Computed values

r²SCAN gives TaMoN (space group P4/nmm, tetragonal) a shear strain at maximum shear stress of 21 % and a peak shear stress of the perfect crystal on (001) along the a axis of 25.89 GPa.